At the HSE06 level, PbRhNb in F-43m, #216 shows a min. optical phonon freq. at Γ (imag. as negative) of 164.8 1/cm.
At the r²SCAN with HSE06 band edges level, a N_i center in BaSi7N10 in Pc, #7 (in the growth environment that most promotes this defect) shows an E_f(q = -3, E_F = E_VBM) of 14.58 eV.
At the r²SCAN with spin–orbit coupling level, MnCaLi2Cl6 in R3, #146 shows a spin part of the magnetisation of 0.27 T.
According to HSE06, BaGePoO6 in P-6c2, #188 has a calculated band gap of 3.00 eV.
According to PBEsol+SOC, Pd3Cr in I4/mmm, #139 (ε_biax = -0.8% in the (001) plane) has a magnetization M of 0.65 μ_B/atom.
At the r²SCAN+rVV10 with HSE06 band edges level, the cubic RbCl(100)/layered antiperovskite Na4OI2(001) interface, fit 2 shows a valence band offset (film relative to the substrate) of -1.75 eV and a conduction band offset (film relative to the substrate) of 0.816 eV.
According to r²SCAN+U, Ta3V(PO4)6 in P1 has an elastic stiffness constant C44 of 56.4 GPa, an elastic stiffness constant C55 of 56.4 GPa, an elastic stiffness constant C66 of 57.3 GPa, an elastic stiffness constant C14 of -15.7 GPa, an elastic stiffness constant C15 of -1.2 GPa and an elastic stiffness constant C16 of -1.7 GPa.
According to r²SCAN+rVV10, Hf2PS2 in R-3m, #166 has an exfoliation energy (E_exf) of 20.8 meV Å⁻², an exfoliation energy of 48 meV per atom, a monolayer density of states at the Fermi level of 0.26 per eV per atom, a monolayer WF of 5.36 eV and a vertical distance between the top and bottom atoms of a layer of 5.95 angstrom.
According to r2SCAN, a neutral Cu vacancy in ScCu4In in F-43m (Cu-rich) has a formation energy before geometry optimization of 1.36 eV and a ΔM_tot of 0.0 μ_B.
According to r²SCAN with HSE06 band edges, a v_O center in α-magnesium orthogermanate (Wyckoff 8d, x = 0.16, y = 0.52, z = 0.27, optimal growth conditions for forming this defect) (remark: further charges may be stable) has a formation energy with the Fermi level at midgap of 1.49 eV.
Experimentally, GeS2 (Fdd2) has a refractive index of 2.25 (orthorhombic, single crystal, least principal value, yellow light). According to r2SCAN, GeS2 in Fdd2 has a min. optical phonon freq. at Γ (imag. as negative) of 35.37 1/cm, an average electronic part of the relative permittivity of 4.297 and a mean long-wavelength refractive index of 2.073.
According to LDA, NiCo3(111) in Pm-3m, #221 (d_slab = 6.0 Å) has a magnetization M of 1.42 μ_B/atom.
At the r2SCAN level, SnAgGe2Se4 in Fmm2, #42 shows a n(Ag 4d) per atom summed over filled states of 9.8, a DOS-weighted average of E − E_F over occupied Ag 4d states of -3.83 eV, a n(Sn 5s) per atom summed over filled states of 1.7, a DOS-weighted average of E − E_F over occupied Sn 5s states of -6.53 eV, a n(Sn 5p) per atom summed over filled states of 1.9 and a n(Ge 4s) per atom summed over filled states of 1.9.
At the HSE06 level, In7BiSb2Te6 in P1, #1 shows a calculated minimum direct energy gap of 0.94 eV, a calculated density of 5.78 g/cc and an energy above the convex hull of competing phases of 22 meV per atom.
At the r2SCAN level, ScCuOSe(101) in P4/nmm, #129 (terminated by Sc over CuO, from the bulk band edges) shows a valence band maximum below the vacuum level of 3.80 eV.
According to r2SCAN, Pb2Pt2K in C2/m, #12 has an atomic volume of 27.0 Å³ per atom.